Simulation summary

Calculations on Na2CaSnTe4 (P2/m) with r2SCAN+rVV10 yield an energy above hull (E_hull) of 64 meV/atom, a cohesive energy of the solid of 3.18 eV/atom, a N(EF) of 0.22 per eV per atom, a band value of the electronic specific heat coefficient of 4.16 mJ/(mol K²), a density of 4.80 g/cm3 and an E_form (SOC) of -0.934 eV/atom.
Calculations on ScTaC2 (R-3m) with DFT-r2SCAN yield an energy above hull (E_hull) of 0.0 meV/atom, a cohesive energy of the solid of 7.63 eV/atom, a N(EF) of 0.12 per eV per atom, a band value of the electronic specific heat coefficient of 1.12 mJ/(mol K²), a density of 8.87 g/cm3 and an E_form (SOC) of -0.827 eV/atom.
Calculations on Sc6IrGa3 intermetallic (P2_1/m, monoclinic) with DFT-r2SCAN yield an energy above hull (E_hull) of 76 meV/atom, a cohesive energy of the solid of 4.63 eV/atom, a N(EF) of 0.50 per eV per atom, a band value of the electronic specific heat coefficient of 11.8 mJ/(mol K²), a density of 5.79 g/cm3 and an E_form (SOC) of -0.644 eV/atom.
Calculations on Pd2Zn13 intermetallic (C2/m, monoclinic) with DFT-r2SCAN yield an energy above hull (E_hull) of 67 meV/atom, a cohesive energy of the solid of 1.98 eV/atom, a N(EF) of 0.21 per eV per atom, a band value of the electronic specific heat coefficient of 7.3 mJ/(mol K²) and a density of 8.23 g/cm3.
With r2SCAN+rVV10, we obtain for La3YP4 (lanthanum yttrium phosphide) (P2/c, monoclinic) an energy above hull (E_hull) of 19 meV/atom, a cohesive energy of the solid of 5.72 eV/atom, a N(EF) of 0.03 per eV per atom, a band value of the electronic specific heat coefficient of 0.56 mJ/(mol K²) and a density of 4.94 g/cm3.
With DFT-r2SCAN, we obtain for Nb2MoIr intermetallic (P4/mmm, tetragonal) an energy above hull (E_hull) of 67 meV/atom, a cohesive energy of the solid of 6.73 eV/atom, a N(EF) of 0.74 per eV per atom, a band value of the electronic specific heat coefficient of 6.96 mJ/(mol K²), a density of 11.98 g/cm3 and an E_form (SOC) of -0.326 eV/atom.
With DFT-r2SCAN, we obtain for Mg2PtAg intermetallic (P4/mmm, tetragonal) an energy above hull (E_hull) of 26 meV/atom, a cohesive energy of the solid of 3.55 eV/atom, a N(EF) of 0.36 per eV per atom, a band value of the electronic specific heat coefficient of 3.40 mJ/(mol K²), a density of 8.70 g/cm3 and an E_form (SOC) of -0.536 eV/atom.
Calculations on MgRhPtGa intermetallic (F-43m, cubic) with DFT-r2SCAN yield an energy above hull (E_hull) of 61 meV/atom, a cohesive energy of the solid of 4.69 eV/atom, a N(EF) of 0.50 per eV per atom, a band value of the electronic specific heat coefficient of 4.68 mJ/(mol K²), a density of 11.36 g/cm3 and an E_form (SOC) of -0.753 eV/atom.
With DFT-r2SCAN, we obtain for Ca5Pt4 intermetallic (C2/m, monoclinic) an energy above hull (E_hull) of 28 meV/atom, a cohesive energy of the solid of 4.59 eV/atom, a N(EF) of 0.27 per eV per atom, a band value of the electronic specific heat coefficient of 5.76 mJ/(mol K²), a density of 7.58 g/cm3 and an E_form (SOC) of -0.867 eV/atom.
Calculations on Rh6Ga5Sn intermetallic (Cmmm, orthorhombic) with DFT-r2SCAN yield an energy above hull (E_hull) of 57 meV/atom, a cohesive energy of the solid of 4.81 eV/atom, a N(EF) of 0.31 per eV per atom, a band value of the electronic specific heat coefficient of 8.9 mJ/(mol K²), a density of 10.62 g/cm3 and an E_form (SOC) of -0.627 eV/atom.
Calculations on Ca7Pd2Au2 (Imm2) with DFT-r2SCAN yield an energy above hull (E_hull) of 19 meV/atom, a cohesive energy of the solid of 3.31 eV/atom, a N(EF) of 0.45 per eV per atom, a band value of the electronic specific heat coefficient of 11.8 mJ/(mol K²), a density of 4.83 g/cm3 and an E_form (SOC) of -0.621 eV/atom.
With DFT-r2SCAN, we obtain for ordered RuGe0.5Si0.5 (P4/mmm, tetragonal) an energy above hull (E_hull) of 42 meV/atom, a cohesive energy of the solid of 5.71 eV/atom, a N(EF) of 0.15 per eV per atom, a band value of the electronic specific heat coefficient of 0.70 mJ/(mol K²) and a density of 9.67 g/cm3.
Calculations on ThIr3B2 (thorium iridium boride) (P6/mmm, hexagonal) with DFT-r2SCAN yield an energy above hull (E_hull) of 23 meV/atom, a cohesive energy of the solid of 7.36 eV/atom, a N(EF) of 0.31 per eV per atom, a band value of the electronic specific heat coefficient of 4.32 mJ/(mol K²), a density of 16.49 g/cm3 and an E_form (SOC) of -0.732 eV/atom.
Calculations on Nb3Co3N (niobium cobalt nitride) (Fd-3m, cubic) with DFT-r2SCAN yield an energy above hull (E_hull) of 19 meV/atom, a cohesive energy of the solid of 5.94 eV/atom, a N(EF) of 0.86 per eV per atom, a band value of the electronic specific heat coefficient of 14.21 mJ/(mol K²) and a density of 8.66 g/cm3.
With DFT-r2SCAN, we obtain for Ta4W3Mn intermetallic (P4/mmm, tetragonal) an energy above hull (E_hull) of 37 meV/atom, a cohesive energy of the solid of 7.45 eV/atom, a N(EF) of 0.51 per eV per atom, a band value of the electronic specific heat coefficient of 9.68 mJ/(mol K²), a density of 17.04 g/cm3 and an E_form (SOC) of -0.078 eV/atom.
With DFT-r2SCAN, we obtain for La3Pt5Si (lanthanum platinum silicide) (Imma, orthorhombic) an energy above hull (E_hull) of 16 meV/atom, a cohesive energy of the solid of 6.19 eV/atom, a N(EF) of 0.48 per eV per atom, a band value of the electronic specific heat coefficient of 10.08 mJ/(mol K²), a density of 12.52 g/cm3 and an E_form (SOC) of -1.164 eV/atom.
With DFT-r2SCAN, we obtain for Sc2Hf3NbN6 (C2/m) an energy above hull (E_hull) of 36 meV/atom, a cohesive energy of the solid of 7.12 eV/atom, a N(EF) of 0.24 per eV per atom, a band value of the electronic specific heat coefficient of 6.8 mJ/(mol K²), a density of 9.79 g/cm3 and an E_form (SOC) of -1.929 eV/atom.
With DFT-r2SCAN, we obtain for Y2Sc6Zr (P6/mmm) an energy above hull (E_hull) of 91 meV/atom, a cohesive energy of the solid of 4.14 eV/atom, a N(EF) of 1.28 per eV per atom, a band value of the electronic specific heat coefficient of 27.18 mJ/(mol K²) and a density of 3.81 g/cm3.
With DFT-r2SCAN, we obtain for Ti4RhPd (P4/mmm) an energy above hull (E_hull) of 6 meV/atom, a cohesive energy of the solid of 5.27 eV/atom, a N(EF) of 0.60 per eV per atom, a band value of the electronic specific heat coefficient of 8.52 mJ/(mol K²) and a density of 7.13 g/cm3.
Calculations on Cr3S4 (chromium sulfide) (P6_3/m, hexagonal) with DFT-r2SCAN yield an energy above hull (E_hull) of 60 meV/atom, a cohesive energy of the solid of 4.14 eV/atom, a N(EF) of 0.45 per eV per atom, a band value of the electronic specific heat coefficient of 7.49 mJ/(mol K²) and a density of 3.65 g/cm3. As measured, Cr3S4 (C2/m) has a density of 4.16 g/cm³.
With DFT-r2SCAN, we obtain for Ag3As2Se4 (C2/c) an energy above hull (E_hull) of 99 meV/atom, a cohesive energy of the solid of 2.77 eV/atom, a N(EF) of 0.28 per eV per atom, a band value of the electronic specific heat coefficient of 5.85 mJ/(mol K²) and a density of 6.29 g/cm3.
Calculations on Ca3YV4O12 (Pm) with DFT-r2SCAN yield an energy above hull (E_hull) of 0.0 meV/atom, a cohesive energy of the solid of 6.26 eV/atom, a N(EF) of 0.09 per eV per atom, a band value of the electronic specific heat coefficient of 4.2 mJ/(mol K²) and a density of 4.66 g/cm3.
Calculations on Ir2In5 intermetallic (C2/c, monoclinic) with DFT-r2SCAN yield an energy above hull (E_hull) of 11 meV/atom, a cohesive energy of the solid of 4.01 eV/atom, a N(EF) of 0.29 per eV per atom, a band value of the electronic specific heat coefficient of 4.76 mJ/(mol K²), a density of 11.01 g/cm3 and an E_form (SOC) of -0.251 eV/atom.
With DFT-r2SCAN, we obtain for Fe4Ni15Ir intermetallic (P4/mmm, tetragonal) an energy above hull (E_hull) of 16 meV/atom, a cohesive energy of the solid of 4.87 eV/atom, a N(EF) of 0.77 per eV per atom, a band value of the electronic specific heat coefficient of 36.2 mJ/(mol K²), a density of 9.77 g/cm3 and an E_form (SOC) of -0.092 eV/atom.